DFT results

SnSi₃C₄ [Pmm2] | PET-MAD-S 1.6 (machine-learned potential) | conventional cell volume 93.16 Å³ | number of formula units Z 1
nickel indium antimonide (Ni₆InSb) [P4/mmm] | PET-OMat-S (machine-learned potential) | conventional cell volume 103.2 Å³ | number of atoms in the cell 8 | volume per atom 12.90 Å³
Si5GeN8 [Pm] | DFT-PBEsol | conventional cell volume 150.8 Å³ | number of formula units Z 1
Y₄CSeS [Imma] | DFT (r2SCAN) | conventional cell volume (Z = 4) 667.1 Å³ | volume per atom 23.82 Å³
intermetallic Mn₃Pt₂Fe₃ [R3̄m] | DFT-PBEsol (remark: not the ground state) | conventional cell volume (hexagonal axes) 303.0 Å³ | number of formula units Z 3
magnesium cadmium sulfide (MgCd₄S₅) [I4̄] | hybrid DFT (HSE06) | conventional cell volume 497.6 Å³ | number of atoms in the cell 20 | volume per atom 24.88 Å³
K2PbCl4 [C2/m] | PET-OMat-S (machine-learned potential) | conventional cell volume (Z = 2) 461.6 Å³
AsS [P63mc] | rev-vdW-DF2 | conventional cell volume (4 atoms) 97.71 Å³
HfZrN2O [I4mm] | PET-OMat-S+D3(BJ) (machine-learned potential) | conventional cell volume (10 atoms) 174.2 Å³ | volume per atom 17.42 Å³
intermetallic Rh₂Pt [Immm] | MACE-MPA-0 (machine-learned potential) | conventional cell volume (Z = 2) 87.48 Å³ | volume per atom 14.58 Å³
Cd₃In₂GeO₈ [Cm] | SevenNet-0+D3(BJ) (machine-learned potential) | conventional cell volume 388.1 Å³ | number of atoms in the cell 28
IrPTe [Pbca] | hybrid DFT (HSE06) | conventional cell volume 446.5 Å³ | number of atoms in the cell 24